First-principles data

Ni6MnV in #123 by r2SCAN → V 3d contribution to N(EF) in states per eV per V atom 0.40, Mn 3d contribution to N(EF) in states per eV per Mn atom 0.17, Ni 3d contribution to N(EF) in states per eV per Ni atom 0.66
Ga4Sc2La in #71 by r2SCAN → La 5d contribution to N(EF) in states per eV per La atom 0.72, La 4f contribution to N(EF) in states per eV per La atom 0.087, Sc 3d contribution to N(EF) in states per eV per Sc atom 1.08, Ga 4s contribution to N(EF) in states per eV per Ga atom 0.022, Ga 4p contribution to N(EF) in states per eV per Ga atom 0.22
Tc2RaP2 in #139 by r2SCAN → Ra 6d contribution to N(EF) in states per eV per Ra atom 0.12, Tc 4d contribution to N(EF) in states per eV per Tc atom 1.23, P 3p contribution to N(EF) in states per eV per P atom 0.16
Ru3GdB2 in #191 by r2SCAN → Gd 5d contribution to N(EF) in states per eV per Gd atom 0.18, Gd 4f contribution to N(EF) in states per eV per Gd atom 0.034, Ru 4d contribution to N(EF) in states per eV per Ru atom 1.04, B 2p contribution to N(EF) in states per eV per B atom 0.13
Zn3HgCs2F12 in #12 by r2SCAN → Hg 5d contribution to N(EF) in states per eV per Hg atom 0.33, Zn 3d contribution to N(EF) in states per eV per Zn atom 0.34, F 2p contribution to N(EF) in states per eV per F atom 0.21
RuCoTiSc in #216 by r2SCAN → Sc 3d contribution to N(EF) in states per eV per Sc atom 0.18, Ti 3d contribution to N(EF) in states per eV per Ti atom 0.38, Co 3d contribution to N(EF) in states per eV per Co atom 0.19, Ru 4d contribution to N(EF) in states per eV per Ru atom 0.19
InIrCa2C in #123 by r2SCAN → Ca 3d contribution to N(EF) in states per eV per Ca atom 0.17, Ir 5d contribution to N(EF) in states per eV per Ir atom 0.22, In 5s contribution to N(EF) in states per eV per In atom 0.027, In 5p contribution to N(EF) in states per eV per In atom 0.37, C 2p contribution to N(EF) in states per eV per C atom 0.13
Al12GaZn6 in #148 by r2SCAN → Zn 3d contribution to N(EF) in states per eV per Zn atom 0.016, Ga 4s contribution to N(EF) in states per eV per Ga atom 0.11, Ga 4p contribution to N(EF) in states per eV per Ga atom 0.23, Al 3p contribution to N(EF) in states per eV per Al atom 0.27